Calculated properties

Task: estimate the HSE06+D3 result for h-gallium(II) telluride.
Answer: unit cell volume (8 atoms) 230.4 Å³

Task: estimate the PET-OMat-S (machine-learned potential) result for WTaN2 in P-6.
Answer: unit cell volume 134.8 Å³ and number of formula units Z 3

Q: What does MACE-MPA-0 (machine-learned potential) give for Si12C10SnGe in Amm2?
A: The unit cell volume is 581.8 Å³ and the number of formula units Z is 2.

Q: What does r²SCAN give for Pd2Yb in Fd-3m (remark: doubtful: two programs disagree under PBEsol)?
A: The unit cell volume (24 atoms) is 433.7 Å³.

Task: estimate the r2SCAN+U result for VSnCa2O6 in P2_1/c.
Answer: unit cell volume (Z = 2) 232.0 Å³

Task: estimate the r2SCAN+D3(BJ)-ATM result for Y2In2SeS5 in Cm.
Answer: unit cell volume 520.5 Å³, number of atoms in the cell 20 and volume per atom 26.02 Å³

Q: What does r²SCAN give for Al3Ge2 in P4/mbm?
A: The unit cell volume is 174.6 Å³ and the number of atoms in the cell is 10.

Q: What does HSE give for HP-bismuth trioxide?
A: The unit cell volume (20 atoms) is 326.6 Å³ and the volume per atom is 16.33 Å³.